Simulation summary

## Rh3 W1 [I4/mmm], at a pressure of 5 GPa
PBEsol+DMFT results
electronic heat capacity coefficient γ: 12.132 mJ/(mol K²)

## Mn1 O4 Sn1 [Cmmm]
r2SCAN+U results
vibrational entropy (100 K): 18.0 J/(mol K)
vibrational entropy (200 K): 57.0 J/(mol K)
vibrational entropy (298 K): 94.8 J/(mol K)
vibrational entropy (600 K): 181.8 J/(mol K)
vibrational entropy (1000 K): 253.8 J/(mol K)

## B1 O3 S3 Y3 [P-1]
r2SCAN results
isochoric heat capacity (50 K): 35 J/(mol K)
isochoric heat capacity (100 K): 100 J/(mol K)
isochoric heat capacity (200 K): 167 J/(mol K)
isochoric heat capacity (298 K): 195 J/(mol K)
isochoric heat capacity (600 K): 229 J/(mol K)
isochoric heat capacity (1000 K): 241 J/(mol K)

## Co2 S3 Se3 V2 [Pm]
PBEsol+DMFT results
electronic heat capacity coefficient γ: 22.71 mJ/(mol K²)

## BaSrV4N8 [P-31m]
r2SCAN results
isochoric heat capacity (50 K): 45 J/(mol K)
isochoric heat capacity (100 K): 108 J/(mol K)
isochoric heat capacity (200 K): 199 J/(mol K)
isochoric heat capacity (298 K): 253 J/(mol K)
isochoric heat capacity (600 K): 316 J/(mol K)
isochoric heat capacity (1000 K): 336 J/(mol K)

## cerium(III) vanadium(III) oxide (CeVO3) [P21/c]
r2SCAN+U results
vibrational entropy (50 K): 6.5 J/(mol K)
vibrational entropy (100 K): 24.5 J/(mol K)
vibrational entropy (200 K): 66.0 J/(mol K)
vibrational entropy (298 K): 102.0 J/(mol K)
vibrational entropy (600 K): 179.0 J/(mol K)
vibrational entropy (1000 K): 240.0 J/(mol K)
lab value: CeVO3 (Pnma): standard entropy = 116.7 J/(mol K) (298 K)

## ZrTiZnGa [I-4m2], -3.6% biaxial strain in the (001) plane
PBEsol+DMFT results
electronic heat capacity coefficient γ: 9.068 mJ/(mol K²)

## Ge1 La1 Ru1 [P4/nmm]
PBEsol+DMFT results
electronic heat capacity coefficient γ: 5.694 mJ/(mol K²)